Computed values

## SrZnO2 (space group Pnma), interstitial H, in the growth that favours it most
r2SCAN with HSE06 band edges results
defect formation energy E^f for a mid-gap Fermi level: 0.52 eV

## La$_2$PtAuAl$_6$ (space group P4mm)
r2SCAN results
rms electron speed at E$_F$: 0.55 ×10⁶ m/s
ħω_ln: 16 meV
λ-weighted rms phonon frequency √⟨ω²⟩: 22 meV
λ⟨ω²⟩: 200 meV²
energy below which phonons contribute 50% of the EPC constant λ: 13 meV
highest phonon energy ħω_max: 43 meV

## C$_{15}$H$_{17}$BrN$_2$O$_4$ (space group P2$_1$)
r2SCAN+rVV10 shifted to the HSE06 gap results
refractive index extrapolated to infinite wavelength: 1.67
clamped-ion dielectric permittivity ε(∞): 2.81
RI at 589 nm: 1.70
double refraction at long wavelengths: 0.161
birefringence value (Δn) at λ = 589 nm: 0.174
Abbe number V$_d$: 36

## LiHfPd (space group P4/nmm)
r2SCAN results
K$_0$: 68 GPa

## Li$_6$FeV(CO$_3$)$_2$(PO$_4$)$_2$ (space group Pm)
r2SCAN+U results
E above hull: 71 meV per atom
density: 2.86 g/cm3

## RbAgSn$_2$Br$_6$ (space group R3)
r2SCAN+rVV10 results
E(VB) − E(VB−1): 1.06 eV

## Cs$_3$Sr$_2$PaS$_6$ (space group C2/m), at 300 K
r2SCAN+rVV10 results
cutoff frequency for 50% of the phonon heat transport: 35 cm-1
cutoff frequency for 90% of the phonon heat transport: 115 cm-1

## Ba$_3$Mg$_2$Au$_4$In$_2$ (space group P$\bar{3}$m1)
r2SCAN results
ρ × λ (worst axis): 29.1 ×10⁻¹⁶ Ω m²

## Hf$_4$C$_3$N(01$\bar{1}$8) slab (space group R$\bar{3}$m)
r2SCAN results
surface energy σ: 1.81 J/m^2

## MgSc$_2$F$_8$ (space group C2/m)
r2SCAN results
ΔE$_f$: -4.11 eV/atom

## LaNiO2 (space group R-3m), on the lattice of GdNiO2
PBEsol results
magnetization M: 0.25 μ_B/atom

## MoNiAu$_2$ (space group P4mm)
r2SCAN results
shortest Mo–Ni distance: 2.56 Å
shortest Ni–Au distance: 2.71 Å
nearest-neighbour spacing d(Au–Au): 2.77 Å

## NaScS2 (space group R3m)
PBEsol results
remark: without LO-TO splitting
highest-frequency Γ mode without LO–TO splitting: 348 cm-1

## SiAs$_4$Se$_8$ (space group F$\bar{4}$3m), substitutional fluorine on the selenium site, site 16e at 0.12 0.12 0.12
r2SCAN+rVV10 with HSE06 band edges results
(-1/+1) charge transition level above the VBM: 0.93 eV
(-1/+1) charge transition level below the CBM: 0.10 eV

## La$_2$Au$_2$Al (space group P4/mbm), neutral gold-site vacancy, 30-atom cell
r2SCAN+SOC results
D(E) averaged from about 0.4 eV below to about 0.4 eV above E$_F$: 0.701 states/eV per atom

## K4Ta3NbO12 (space group Amm2)
r2SCAN results
ΔE$_f$: -2.89 eV/atom